Calculated properties

1. Ba₂O₈I₃Br [C2]: DFT-PBEsol volume of the conventional unit cell 556.8 Å³, number of atoms in the cell 28
2. Ba₅Se₂S₂Te [Immm]: DFT-HSE06 unit cell volume 728.5 Å³, number of formula units Z 2
3. Ba₂LaTaO₆ [R3̄]: DFT-PBE unit-cell volume (hexagonal axes) 497.3 Å³, number of formula units Z 3, volume per atom 16.58 Å³
4. BiAlS₂ [P2/c]: DFT-r2SCAN conventional cell volume (Z = 2) 176.7 Å³
5. Cd₂Ga₃AlIn₂ [C2/m]: DFT-HSE06 volume of the conventional unit cell 343.5 Å³, number of formula units Z 2
6. LiI·H₂O [Pmma]: r²SCAN+rVV10 conventional cell volume (Z = 2) 151.4 Å³
7. Cu2MgSnTe4 [I-42m]: DFT-PBEsol cell volume V 469.1 Å³, number of atoms in the cell 16
8. V₆RhSi [Pm3̄]: DFT-PBEsol unit cell volume (Z = 1) 102.8 Å³
9. Ga3AlN2Sb2 [Pmm2]: DFT-PBEsol unit cell volume (8 atoms) 147.0 Å³, volume per atom 18.38 Å³
10. GaAlBP3 [P3m1]: DFT-PBEsol unit cell volume (6 atoms) 103.8 Å³, volume per atom 17.30 Å³
11. BaZnSi₃ [I4̄m2]: DFT-HSE06 unit cell volume (Z = 2) 205.0 Å³
12. MAX-phase Ti₂GeC: vdW-DF2 conventional cell volume (8 atoms) 114.4 Å³
13. CsLuScF₇ [Amm2]: DFT-PBEsol unit-cell volume (20 atoms) 314.2 Å³, volume per atom 15.71 Å³
14. YZn2 [P63/mmc]: DFT-PBEsol cell volume 217.7 Å³, number of formula units Z 4
15. VRuCoPt [Pmmm]: DFT-HSE06 volume of the unit cell 50.66 Å³, number of formula units Z 1
16. Ca₂AuN [R3̄m]: WC unit cell volume (hexagonal axes) 235.7 Å³, number of formula units Z 3, volume per atom 19.64 Å³
17. iodine trichloride (ICl₃) [P1̄]: r²SCAN+D4 volume of the unit cell (Z = 2) 245.6 Å³, volume per atom 30.70 Å³
18. Ga₄Al₂NSb₅ [Pm]: DFT-PBEsol cell volume V 304.9 Å³, number of formula units Z 1
19. Co9AuSn2 [P-3m1]: DFT-HSE06 (remark: doubtful: the cells may be in different spin or electronic states, so their differences needn't come from the stated change) unit cell volume (12 atoms) 171.2 Å³, volume per atom 14.26 Å³
20. CdMg3O4 [Cm]: SevenNet-0 (machine-learned potential) conventional cell volume 214.1 Å³, number of atoms in the cell 16
21. rock-salt palladium hydride: r²SCAN+rVV10 volume of the conventional unit cell (8 atoms) 68.16 Å³
22. Li₄PdAl₃ [P4̄m2]: DFT-r2SCAN volume of the unit cell 118.9 Å³, number of formula units Z 1, volume per atom 14.86 Å³
23. In₂YAl₃N₆ [Cm]: DFT-PBEsol cell volume V 314.1 Å³, number of atoms in the cell 24
24. FeCo₄ [I4/m]: DFT-r2SCAN unit cell volume (10 atoms) 111.4 Å³, volume per atom 11.14 Å³
25. Ca3SnN [Pm-3m]: SevenNet-l3i5 (machine-learned potential) cell volume V (5 atoms) 117.8 Å³
26. CuC₂N₂S₂ [P1̄]: rVV10 (remark: not the ground state) volume of the conventional unit cell (7 atoms) 120.9 Å³
27. HZO (HfZrO₄) [Pmmn]: SevenNet-0 (machine-learned potential) volume of the unit cell 138.1 Å³, number of atoms in the cell 12
28. Ga₃PAsSb [Imm2]: MS-PBEl unit cell volume (Z = 2) 291.4 Å³, volume per atom 24.28 Å³
29. RbN₂ [I4/mmm]: DFT-PBEsol volume of the unit cell (Z = 2) 125.3 Å³
30. HfZrMoN2 [Cm]: SOGGA unit cell volume 254.3 Å³, number of formula units Z 4
31. In6Al2SbAs7 [Amm2]: MACE-MPA-0 (machine-learned potential) unit cell volume 919.4 Å³, number of formula units Z 2
32. K₂SeSO₅ [P1]: DFT-PBEsol cell volume (9 atoms) 167.2 Å³, volume per atom 18.58 Å³